Computed values

compound; space group; functional; remark; bulk over shear modulus; longitudinal sound speed [km/s]; transverse sound speed [km/s]; mean sound speed [km/s]; Debye temperature [K]; minimum lattice thermal conductivity [W/(m K)]
Co4Si5; P21/m; r2SCAN meta-GGA; metallic, and in good metals electrons carry most of the heat; 1.63; 7.79; 4.52; 5.02; 655; 1.8